compound & symmetry & case & method & remark & result \\
\hline
BeTl$_{2}$SiTe$_{4}$ & I$\bar{4}$2m & - & r2SCAN+rVV10 & without LO-TO splitting & top optical phonon 432 cm-1 \\
Na2CuBe3P3 & R3m & - & PBEsol & - & energy of formation -0.34 eV/atom \\
NbVHfN$_{3}$ & I4mm & - & MACE-MPA-0 (machine-learned potential) & not the ground state & volume 10.7 Å³/atom \\
Na2O2 & Immm & - & r2SCAN, of the electrons alone, at long wavelengths & - & birefringence 0.149; refractive index 1.511 \\
BeCaGe & P$\bar{6}$m2 & - & r2SCAN & - & net moment 0.00 μB/atom \\
SnInAuPd$_{2}$ & P3m1 & - & PET-MAD-S 1.6 (machine-learned potential) & - & lowest optical phonon at the zone centre (negative if imaginary) 55.71 cm⁻¹ \\
TaSc$_{3}$C$_{2}$ & R$\bar{3}$m & - & r2SCAN & - & energy of formation -0.61 eV/atom \\
HgCd3S2Se2 & P3m1 & - & PBEsol & - & calculated gap between filled and empty levels 0.182 eV \\
Ag3SO4 & Fm-3m & - & LDA & - & density 6.82 g/cm³ \\
Bi$_{2}$FeAlO$_{6}$ & R3, No. 146 & - & PBE & - & net moment 0.00 μB/atom \\
HgCdSe$_{2}$ & R3m & - & HSE06 & - & calculated band gap 0.25 eV \\
AcN & Fm-3m & (210) surface & r2SCAN+rVV10 & - & surface energy 0.94 J/m2 \\
RbFeSiO4 & P63 & - & r2SCAN+U & - & calculated least direct gap 3.48 eV \\
CuYbP & I4$_{1}$md & - & r2SCAN & - & calculated band gap 0.00 eV \\
beta-Si3N4 & P63/m & C substituting for N (site 2 of 2), 1 in 24 & SevenNet-0 (machine-learned potential) & - & substitution energy 3.61 eV \\
SnIr$_{2}$U$_{2}$Ge$_{3}$ & Immm & - & PBE & - & density 12.36 g/cm³; energy above competing phases 64 meV/atom; cohesive energy 5.59 eV/atom; states at Fermi level 1.28 per eV per atom \\
CrYSiO$_{5}$ & C2/c & - & r2SCAN+U & - & density 4.62 g/cm³ \\
half-Heusler PdScSb & - & - & r2SCAN & - & density 7.11 g/cm³; energy above competing phases -202 meV/atom; cohesive energy 4.70 eV/atom \\
Al$_{2}$InP$_{2}$As & I$\bar{4}$m2 & - & PBEsol & without LO-TO splitting & top optical phonon 418 cm-1 \\
PdOsMn$_{2}$Sb$_{2}$ & P$\bar{4}$m2 & - & PBE & - & density 9.29 g/cm³; energy above competing phases 188 meV/atom; cohesive energy 4.21 eV/atom; states at Fermi level 0.54 per eV per atom \\
FeCa$_{2}$O$_{3}$Br & P4/nmm & - & r2SCAN+U & - & density 3.95 g/cm³; energy above competing phases -2 meV/atom \\
Ca$_{2}$H$_{2}$S$_{3}$ & P$\bar{3}$m1 & - & r2SCAN & - & volume 20.7 Å³/atom \\
Be$_{15}$Ni$_{8}$Ta$_{6}$ & Fm$\bar{3}$m & - & r2SCAN & - & density 9.35 g/cm³; energy above competing phases -70 meV/atom; cohesive energy 5.32 eV/atom; states at Fermi level 0.31 per eV per atom \\
GeSi3 & P-4m2 & +3% shear strain between [110] and [001] & LDA & - & energy relative to the unstrained cell 4.260 meV/atom; shear stress 2.216 GPa \\